HSE06 hybrid DFT predicts that beta-BeH<sub>2</sub>O<sub>2</sub> has a calculated least direct gap of 7.49 eV.
r2SCAN meta-GGA gives orthorhombic MgPtSr<sub>2</sub> (Cmcm, #63) a states at Fermi level with spin-orbit coupling of 0.65 per eV per atom.
r2SCAN meta-GGA gives trigonal Ag<sub>3</sub>Cd<sub>2</sub>In (P-3m1, #164) a root-mean-square Fermi velocity of 14.81 10⁵ m/s, a plasma frequency along a of 8.14 eV, a plasma frequency along b of 8.14 eV and a plasma frequency along c of 7.57 eV.
rVV10 predicts that triclinic C<sub>14</sub>H<sub>8</sub>CuAs<sub>6</sub>O<sub>2</sub> (P-1, #2) (at 3 GPa) has a volume of 12.1 Å³ per atom.